Simulation summary

crystal & symmetry & method & result \\
\hline
CaIrB & P$\bar{6}$m2 & r²SCAN & Ca 3d projected DOS at the Fermi level (states/eV per Ca atom) 0.28; Ir 5d projected DOS at the Fermi level (states/eV per Ir atom) 0.28; B 2p projected DOS at the Fermi level (states/eV per B atom) 0.24 \\
Mg$_{2}$ZnAl$_{2}$ & P4/mbm & r²SCAN & Zn 3d projected DOS at the Fermi level (states/eV per Zn atom) 0.010; Al 3p projected DOS at the Fermi level (states/eV per Al atom) 0.32 \\
Ca3Au & Pnma & r²SCAN & Ca 3d projected DOS at the Fermi level (states/eV per Ca atom) 0.65; Au 5d projected DOS at the Fermi level (states/eV per Au atom) 0.037 \\
BiNiO$_{3}$ & R3 & r2SCAN+U & Bi 6s projected DOS at the Fermi level (states/eV per Bi atom) 0.062; Bi 6p projected DOS at the Fermi level (states/eV per Bi atom) 0.014; Ni 3d projected DOS at the Fermi level (states/eV per Ni atom) 0.11; O 2p projected DOS at the Fermi level (states/eV per O atom) 0.18 \\
FeNiGaAl & Pmmm & r²SCAN & Fe 3d projected DOS at the Fermi level (states/eV per Fe atom) 0.49; Ni 3d projected DOS at the Fermi level (states/eV per Ni atom) 0.44; Ga 4s projected DOS at the Fermi level (states/eV per Ga atom) 0.027; Ga 4p projected DOS at the Fermi level (states/eV per Ga atom) 0.084; Al 3p projected DOS at the Fermi level (states/eV per Al atom) 0.098 \\
SmCoGa$_{2}$ & Cmmm & r²SCAN & Sm 5d projected DOS at the Fermi level (states/eV per Sm atom) 0.57; Co 3d projected DOS at the Fermi level (states/eV per Co atom) 0.80; Ga 4s projected DOS at the Fermi level (states/eV per Ga atom) 0.012; Ga 4p projected DOS at the Fermi level (states/eV per Ga atom) 0.32 \\
Mg5Cu4Zn & P4/mmm & r²SCAN & Cu 3d projected DOS at the Fermi level (states/eV per Cu atom) 0.053; Zn 3d projected DOS at the Fermi level (states/eV per Zn atom) 0.004 \\
ZrIr$_{4}$Zn$_{2}$Ga & P4/mmm & r²SCAN & Zr 4d projected DOS at the Fermi level (states/eV per Zr atom) 0.18; Ir 5d projected DOS at the Fermi level (states/eV per Ir atom) 0.23; Zn 3d projected DOS at the Fermi level (states/eV per Zn atom) 0.007; Ga 4s projected DOS at the Fermi level (states/eV per Ga atom) 0.007; Ga 4p projected DOS at the Fermi level (states/eV per Ga atom) 0.067 \\